Computed values

According to r2SCAN with HSE06 band edges, a Ga-on-Ca antisite defect (GaCa) in orthorhombic Ga4CaBaO8 [No. 44] has an emission width at 300 K (hole capture at charge -1) of 0.63 eV. At the DFT (r2SCAN) level, TaSi2/diamond(001) shows an interface energy of 4.40 J/m². According to DFT (r2SCAN), tetragonal Ta2Bi2SrO9 [No. 139] has a field gradient Vzz (Sr) of 1.27 ×10²¹ V/m², a field gradient's asymmetry (Sr) of 0.00, a quadrupole coupling size (Sr) of 9.39 MHz, a highest NQR line (Sr) of 1.57 MHz, a field gradient Vzz (Bi) of -21.0 ×10²¹ V/m² and a field gradient's asymmetry (Bi) of 0.00. According to DFT (r2SCAN), trigonal RbAsSeO6 [No. 149] has an electron mass (in the ab plane) of 0.55 m_e and an electron mass (along c) of 1.1 m_e.